First-principles data

Crystal & Symmetry & Case & Theory & Result \\
\hline
PdSO4 & C2/c & evaluated at temperature T = 300 K & DFT (r2SCAN) & v_median of heat carriers along the axis of largest κ 2.3 km s⁻¹; median lifetime of the phonons responsible for heat conduction along the easiest heat-flow direction 17 ps \\
ZrSe3 & P21/m & at 600 K & r2SCAN+rVV10 & v_median of heat carriers along the axis of smallest κ 1.5 km s⁻¹; median relaxation time of heat-carrying phonons along the lowest-κ direction 29 ps \\
Pb2(BO3)F & P6_3/m & evaluated at temperature T = 300 K & DFT (r2SCAN) & median group velocity v_g of the heat carriers 1.4 km s⁻¹; thermal-conductivity-weighted median phonon lifetime 7.4 ps \\